Within DFT (r2SCAN), CoAuSe₂ in #166 is found to have an absorption cross section per particle volume (C_abs/V) for a small sphere immersed in water, 400 to 700 nm of 12 μm²/μm³ and an absorption cross section per particle volume (C_abs/V) for a small sphere immersed in water, 700 to 1350 nm of 1.8 μm²/μm³.

Within DFT (r2SCAN), Cs₂RbAsO₄ in #44 is found to have an electron effective mass of 0.47 m_e.

Al5As2P3 in R3m (+1.5% biaxial strain in the (0001) plane, other dimensions held) was studied in DFT (r2SCAN), where its min. optical phonon freq. at Γ (imag. as negative) equals 65.56 1/cm, its direction-averaged optical dielectric constant equals 7.733, its long-wavelength refractive index n∞ averaged over polarisation directions equals 2.781 and its birefringence (ne − no) equals -0.020.

WMnB in Fmmm was studied in DFT (r2SCAN), where its maximum atomic magnetic moment μ_max equals 2.97 Bohr magnetons, its magnetization equals 0.00 T, its absolute value of the spin polarization at EF equals 0.00 % and its E(lowest non-FM order) − E(FM) equals -97 meV per magnetic atom.

SrYAu2Cu2 in P-3m1 was studied in DFT (PBEsol), where its min. optical phonon freq. at Γ (imag. as negative) equals 63.13 1/cm.

Within r2SCAN+rVV10 with HSE06 band edges, a Bi-on-In antisite defect (Bi_{In}) in Bi₃InSn₂Se₈ in #12 (growth conditions most conducive to defect formation) (remark: further charges may be stable) is found to have an E_f(q = 0, EF = E_VBM) of 0.09 eV.

Within r2SCAN and r2SCAN+rVV10, CuAlP₂S₆ in #146 (remark: signs depend on the cell's orientation) is found to have a Pockels coefficient r33 of 1.73 pm/V, a Pockels coefficient r22 of 0.38 pm/V, a Pockels coefficient r11 of -0.21 pm/V, a Pockels coefficient r51 of -0.14 pm/V, a Pockels coefficient r13 of -0.13 pm/V and a Pockels coefficient r41 of -0.02 pm/V.

Cd3Zn4Se7 in R3 was studied in DFT (PBEsol), where its min. optical phonon freq. at Γ (imag. as negative) equals 49.23 1/cm.

Within DFT (r2SCAN), Ti₃VIn₂N₂ in #156 is found to have a computed electronic band gap of 0.00 eV.

Ca₂Ni₃RuP₄ in #115 was studied in DFT (r2SCAN), where its Drude plasma frequency equals 3.18 eV, its rms Fermi velocity ⟨v_F²⟩^(1/2) equals 3.09 ×10⁵ m/s, its resistivity–mean free path product (ρλ) equals 17.9 ×10⁻¹⁶ Ω m², its minimum unscreened plasma frequency equals 1.63 eV, its largest intraband plasma frequency equals 3.72 eV and its resistivity × MFP along the best axis equals 13.3 ×10⁻¹⁶ Ω m².

Within WC, KNaPH in #156 is found to have a min. optical phonon freq. at Γ (imag. as negative) of 77.21 1/cm.

Within DFT (r2SCAN), Ti₂MoMn in #123 is found to have a computed electronic band gap of 0.00 eV.

CaGeO₃ perovskite in #62 (temperature: 300, grain: 20) was studied in DFT (r2SCAN), where its lattice thermal conductivity κL in the c direction at 300 K from the phonon BTE with the r2SCAN functional equals 9.56 W/(m K).

RbCr₅S₈ in #12 (at T = 600 K) was studied in DFT (r2SCAN), where its lattice thermal conductivity along the a axis within a single 100 nm grain equals 1.4 W/(m K), its κL along b in a single 100 nm grain equals 4.6 W/(m K) and its lattice thermal conductivity along the c axis within a single 100 nm grain equals 1.1 W/(m K).

N-type conduction in LiBa₂ReN₄ in #11 was studied in r2SCAN with spin–orbit coupling, where its maximum S²σ/τ at 300 K equals 5.1 ×10¹⁰ W/(m K² s), its maximum S²σ/τ at 600 K equals 13 ×10¹⁰ W/(m K² s) and its maximum S²σ/τ at 900 K equals 22 ×10¹⁰ W/(m K² s).

RbMgScF₆ in #74 was studied in hybrid DFT (HSE06), where its computed electronic band gap equals 8.30 eV.

Sb(0001)/La₂SiO₅(100) was studied in r2SCAN+rVV10 (remark: this method failed a lab check: work of separation), where its separation work equals 0.38 J/m^2.

Within r2SCAN with HSE06 band edges, a Na-site vacancy (V_{Na}) in NaSi in #15 (8f position, fractional coordinates 0.13, 0.09, 0.46, synthesis conditions most favouring the defect) is found to have an E_f(q = 0, EF = E_VBM) of 1.70 eV and an E_f(q = -1, EF = E_VBM) of 1.75 eV.

Within DFT (r2SCAN), RaSrCaSeO6 in F-43m is found to have an energy above the ground-state hull of 35 meV atom⁻¹, a cohesive energy per atom of 4.80 eV atom⁻¹, a density of 6.41 g cm⁻³ and a ΔHf (incl. SOC) of -2.308 eV atom⁻¹.

Within DFT (r2SCAN), RhPdCuZn in #216 is found to have a number of electrons in occupied 3d states per Zn atom of 10 and an EF-referenced center of mass of the occupied Zn 3d partial DOS of -6.79 eV.

Within DFT (r2SCAN), MgSnTeO6 in P-31c (at 300 K) is found to have a median vg (heat carriers, highest-κ direction) of 2.8 km s⁻¹ and a median lifetime of the phonons responsible for heat conduction along the easiest heat-flow direction of 11 ps.

Within DFT (r2SCAN), Ba2NdCu3O6 in P4/mmm (remark: 4f levels left out) is found to have a computed electronic band gap of 0.00 eV.

Mn3CoRu4 in P63/mmc was studied in DFT (r2SCAN), where its incompressibility equals 192 GPa.

Within DFT (r2SCAN), Na3Th(CO3)4 in R32 is found to have a volume of 12.3 Å³ per atom.

Within hybrid DFT (HSE06), LiCrP₂S₇ in #5 is found to have a computed electronic band gap of 3.01 eV.

Within r2SCAN+rVV10, K₈HI₄Cl₃ in #166 is found to have a number of electrons in occupied 3p states per K atom of 6.0, an occupied K 3p band center relative to the valence band maximum of -12.96 eV, a number of electrons in occupied 1s states per H atom of 1.6, an occupied H 1s band center relative to the valence band maximum of -0.06 eV, a number of electrons in occupied 5p states per I atom of 5.7 and an occupied I 5p band center relative to the valence band maximum of -1.27 eV.

Within DFT (r2SCAN), the (001) surface of BaPt4Si4 in I4/m (4.6 Å film) is found to have a specific surface energy of 1.07 J/m^2.

CuCrO₂ in #194 (+1.5% equibiaxial strain in (0001), other strain components zero) was studied in hybrid DFT (HSE06), where its computed electronic band gap equals 3.02 eV. As measured, unstrained CuCrO2 (R-3m) has a band gap of 3.2 eV.

Within DFT (r2SCAN), Nb4MoMn5 in P4/mmm is found to have an optical reflectivity R at 450 nm of 60 %, an optical reflectivity R at 550 nm of 59 %, an optical reflectivity R at 633 nm of 59 % and an optical reflectivity R at 650 nm of 59 %.

La₂GeO₂S₃ in #62 was studied in DFT (r2SCAN), where its modulus of rigidity equals 41.3 GPa, its tensile modulus equals 104 GPa, its Poisson ratio (ν) equals 0.26, its density equals 5.03 g cm⁻³, its bulk modulus B equals 72.8 GPa and its universal elastic anisotropy index equals 0.15.

GaAl2P2Sb in I-4m2 was studied in hybrid DFT (HSE06), where its computed electronic band gap equals 1.65 eV.

CBrF3 in P21/c was studied in r2SCAN+rVV10, where its electron effective mass equals 3.80 m_e.